Simulation summary

Compound & Symmetry & Functional & Result \\
\hline
Al10Ru2Mg & No. 63 & r²SCAN & plasma frequency 2.30 eV; rms Fermi velocity 3.61 ×10⁵ m/s; resistivity times mean free path 36.8 ×10⁻¹⁶ Ω m²; lowest plasma frequency 2.03 eV; highest plasma frequency 2.43 eV; resistivity times mean free path along best axis 32.6 ×10⁻¹⁶ Ω m² \\
ZnPdLaCa & No. 38 & r²SCAN & plasma frequency 3.22 eV; rms Fermi velocity 3.57 ×10⁵ m/s; resistivity times mean free path 18.9 ×10⁻¹⁶ Ω m²; lowest plasma frequency 3.17 eV; highest plasma frequency 3.26 eV; resistivity times mean free path along best axis 18.4 ×10⁻¹⁶ Ω m² \\
AuSb & No. 8 & r²SCAN & plasma frequency 6.40 eV; rms Fermi velocity 10.3 ×10⁵ m/s; resistivity times mean free path 12.9 ×10⁻¹⁶ Ω m²; lowest plasma frequency 5.45 eV; highest plasma frequency 7.34 eV; resistivity times mean free path along best axis 10.2 ×10⁻¹⁶ Ω m² \\
Cu3CaBa4O9 & No. 223 & r²SCAN & plasma frequency 2.30 eV; rms Fermi velocity 3.63 ×10⁵ m/s; resistivity times mean free path 42.9 ×10⁻¹⁶ Ω m² \\
BiAuCa4 & No. 11 & r²SCAN & plasma frequency 1.76 eV; rms Fermi velocity 3.27 ×10⁵ m/s; resistivity times mean free path 55.2 ×10⁻¹⁶ Ω m²; lowest plasma frequency 1.42 eV; highest plasma frequency 2.13 eV; resistivity times mean free path along best axis 41.0 ×10⁻¹⁶ Ω m² \\
Fe8Mo3Nb & No. 156 & r²SCAN & plasma frequency 2.69 eV; rms Fermi velocity 2.49 ×10⁵ m/s; resistivity times mean free path 17.9 ×10⁻¹⁶ Ω m²; lowest plasma frequency 2.65 eV; highest plasma frequency 2.70 eV; resistivity times mean free path along best axis 17.0 ×10⁻¹⁶ Ω m² \\
In3Zr7 & No. 12 & r²SCAN & plasma frequency 2.59 eV; rms Fermi velocity 2.36 ×10⁵ m/s; resistivity times mean free path 18.5 ×10⁻¹⁶ Ω m²; lowest plasma frequency 2.22 eV; highest plasma frequency 2.83 eV; resistivity times mean free path along best axis 15.9 ×10⁻¹⁶ Ω m² \\
Ga5Pt3Ba & No. 63 & r²SCAN & plasma frequency 4.24 eV; rms Fermi velocity 6.12 ×10⁵ m/s; resistivity times mean free path 18.4 ×10⁻¹⁶ Ω m²; lowest plasma frequency 2.40 eV; highest plasma frequency 5.76 eV; resistivity times mean free path along best axis 10.8 ×10⁻¹⁶ Ω m² \\
AgPt3La2Ge4 & No. 115 & r²SCAN & plasma frequency 4.67 eV; rms Fermi velocity 6.19 ×10⁵ m/s; resistivity times mean free path 14.3 ×10⁻¹⁶ Ω m²; lowest plasma frequency 3.41 eV; highest plasma frequency 5.19 eV; resistivity times mean free path along best axis 11.8 ×10⁻¹⁶ Ω m² \\
ZrCr2SbO8 & No. 65 & r2SCAN+U & plasma frequency 1.29 eV; rms Fermi velocity 1.52 ×10⁵ m/s; resistivity times mean free path 48.6 ×10⁻¹⁶ Ω m²; lowest plasma frequency 0.99 eV; highest plasma frequency 1.50 eV; resistivity times mean free path along best axis 36.2 ×10⁻¹⁶ Ω m² \\
TiLaTeO6 & No. 149 & r²SCAN & plasma frequency 0.42 eV; rms Fermi velocity 0.82 ×10⁵ m/s; resistivity times mean free path 309 ×10⁻¹⁶ Ω m²; lowest plasma frequency 0.22 eV; highest plasma frequency 0.49 eV; resistivity times mean free path along best axis 251 ×10⁻¹⁶ Ω m² \\
Ag7Zn3 & C2/m & r²SCAN & plasma frequency 8.17 eV; rms Fermi velocity 12.6 ×10⁵ m/s; resistivity times mean free path 9.59 ×10⁻¹⁶ Ω m²; lowest plasma frequency 7.72 eV; highest plasma frequency 8.39 eV; resistivity times mean free path along best axis 9.13 ×10⁻¹⁶ Ω m² \\
La4As2N2Se & C2/m & r2SCAN+rVV10 & plasma frequency 0.34 eV; rms Fermi velocity 1.94 ×10⁵ m/s; resistivity times mean free path 873 ×10⁻¹⁶ Ω m²; lowest plasma frequency 0.26 eV; highest plasma frequency 0.41 eV; resistivity times mean free path along best axis 614 ×10⁻¹⁶ Ω m² \\
AlPtLa4 & No. 11 & r²SCAN & plasma frequency 2.54 eV; rms Fermi velocity 2.67 ×10⁵ m/s; resistivity times mean free path 22.0 ×10⁻¹⁶ Ω m²; lowest plasma frequency 2.37 eV; highest plasma frequency 2.76 eV; resistivity times mean free path along best axis 19.5 ×10⁻¹⁶ Ω m² \\
Ca2Ru3Ir2B4 & Fmmm & r²SCAN & plasma frequency 3.25 eV; rms Fermi velocity 3.11 ×10⁵ m/s; resistivity times mean free path 16.7 ×10⁻¹⁶ Ω m²; lowest plasma frequency 2.92 eV; highest plasma frequency 3.71 eV; resistivity times mean free path along best axis 14.5 ×10⁻¹⁶ Ω m² \\
NbTiB2 & No. 38 & r²SCAN & plasma frequency 4.76 eV; rms Fermi velocity 4.88 ×10⁵ m/s; resistivity times mean free path 11.3 ×10⁻¹⁶ Ω m²; lowest plasma frequency 3.53 eV; highest plasma frequency 6.48 eV; resistivity times mean free path along best axis 6.26 ×10⁻¹⁶ Ω m² \\
Al9Ca5 & No. 166 & r²SCAN & plasma frequency 3.25 eV; rms Fermi velocity 4.48 ×10⁵ m/s; resistivity times mean free path 22.4 ×10⁻¹⁶ Ω m²; lowest plasma frequency 1.83 eV; highest plasma frequency 3.76 eV; resistivity times mean free path along best axis 17.3 ×10⁻¹⁶ Ω m² \\
PdNiAg2O4 & No. 10 & r2SCAN+U & plasma frequency 0.30 eV; rms Fermi velocity 1.60 ×10⁵ m/s; resistivity times mean free path 982 ×10⁻¹⁶ Ω m²; lowest plasma frequency 0.25 eV; highest plasma frequency 0.34 eV; resistivity times mean free path along best axis 784 ×10⁻¹⁶ Ω m² \\
CaPd4Bi & F-43m & r²SCAN & plasma frequency 3.66 eV; rms Fermi velocity 3.55 ×10⁵ m/s; resistivity times mean free path 14.2 ×10⁻¹⁶ Ω m² \\
PtLaCa & No. 123 & r²SCAN & plasma frequency 3.66 eV; rms Fermi velocity 4.95 ×10⁵ m/s; resistivity times mean free path 20.0 ×10⁻¹⁶ Ω m²; lowest plasma frequency 2.67 eV; highest plasma frequency 4.07 eV; resistivity times mean free path along best axis 16.5 ×10⁻¹⁶ Ω m² \\